[optB88-vdW] 4H hexagonal Ag: unit cell volume = 70.21 Å³, number of atoms in the cell = 4
[PET-OMat-S (machine-learned potential)] In₂Sc₅N₇ in #119: unit cell volume (28 atoms) = 421.7 Å³
[PET-OMAD-S (machine-learned potential)] NbP in #109: unit cell volume (Z = 4) = 124.6 Å³, volume per atom = 15.58 Å³
[r²SCAN] Hf₄NbMoC₆ in #12: unit cell volume (Z = 2) = 284.4 Å³
[r²SCAN+rVV10] Mo₃Te₃Se in #148: unit cell volume (hexagonal axes) = 1042 Å³, number of atoms in the cell = 42
[PBEsol] CaVS₃ in #36: unit cell volume (Z = 4) = 372.2 Å³
[PBE+D3(BJ)] white tin (Sn): unit cell volume (4 atoms) = 111.7 Å³
[PET-OMat-S (machine-learned potential)] AuCu in #221: unit cell volume = 29.78 Å³, number of formula units Z = 1, volume per atom = 14.89 Å³
[r²SCAN] CoBC₄N₄ in #131: unit cell volume = 536.0 Å³, number of atoms in the cell = 20, volume per atom = 26.80 Å³
[PBEsol] YScTi₂V₂Ir₄ in #21 (remark: doubtful: it relaxed to a cell whose proportions differ from the given one's by over 8%): unit cell volume (20 atoms) = 355.9 Å³
[r²SCAN] RbKH₂Cl₄ in #97: unit cell volume = 399.6 Å³, number of formula units Z = 2, volume per atom = 24.98 Å³
[r²SCAN] Sr₂PtO₄ in #55: unit cell volume = 199.8 Å³, number of atoms in the cell = 14, volume per atom = 14.27 Å³
[AM05] CuAu-I-type MnPd (remark: not the ground state): unit cell volume (Z = 1) = 28.78 Å³
[r²SCAN] LiCdF3 in Pnma: unit cell volume (20 atoms) = 243.6 Å³, volume per atom = 12.18 Å³
[r²SCAN] scheelite-type LuVO4 in I41/a: unit cell volume (Z = 4) = 271.5 Å³, volume per atom = 11.31 Å³
[SCAN] alpha-VIr: unit cell volume (8 atoms) = 106.7 Å³
[HSE06] TiMoGe2Si2 in Amm2: unit cell volume = 172.7 Å³, number of formula units Z = 2, volume per atom = 14.39 Å³
[r²SCAN+SOC] Rh₅Zn₄Al in #123: unit cell volume (Z = 1) = 132.7 Å³, volume per atom = 13.27 Å³
[PBE] tetragonal BaTiO3 in P4mm: unit cell volume = 67.14 Å³, number of formula units Z = 1
[MACE-MPA-0 (machine-learned potential)] TiTaMg₂ in #123: unit cell volume (Z = 1) = 76.46 Å³
[PET-OMat-S (machine-learned potential)] TlInSSe in #123: unit cell volume (Z = 1) = 102.8 Å³, volume per atom = 25.70 Å³
[r²SCAN] Mg₃Ag₇Ga₂ in #139: unit cell volume (Z = 2) = 414.7 Å³, volume per atom = 17.28 Å³
[r²SCAN] ZrCrIn₅ in #123: unit cell volume (7 atoms) = 156.9 Å³
[PBEsol] xenotime YPO₄: unit cell volume = 284.6 Å³, number of formula units Z = 4
[r²SCAN] YNi₄Sn in #65: unit cell volume = 179.9 Å³, number of atoms in the cell = 12
[PBEsol] WPdSi in #62: unit cell volume (12 atoms) = 169.1 Å³
[PBE] C15 LaRh₂ in #227: unit cell volume = 457.6 Å³, number of atoms in the cell = 24, volume per atom = 19.07 Å³
[PET-MAD-S 1.6+D3(BJ) (machine-learned potential)] AuGaF₄ in #65: unit cell volume = 172.5 Å³, number of formula units Z = 2
[r²SCAN] Ba2TiReO6 in Fm-3m: unit cell volume = 518.8 Å³, number of atoms in the cell = 40
[rev-vdW-DF2] NaAg4Sb2 in R-3m: unit cell volume (hexagonal axes, Z = 3) = 485.9 Å³, volume per atom = 23.14 Å³
[PBEsol] Ta₂RuCo₃Ni₂ in #65: unit cell volume (16 atoms) = 195.1 Å³, volume per atom = 12.20 Å³
[r²SCAN] Sn₂Ge₃STe₄ in #12: unit cell volume = 549.4 Å³, number of atoms in the cell = 20, volume per atom = 27.47 Å³